## Ge5Te6 in R-3m
r2SCAN+D4 results
net magnetization: 0.0 μB per atom